Computed values

Q: What does HSE06 hybrid DFT give for MoC (molybdenum carbide) [No. 109]?
A: The Heyd–Scuseria–Ernzerhof (HSE06) bulk modulus B is 396 GPa, the HSE06 shear modulus G is 289 GPa and the E (HSE06) is 697 GPa.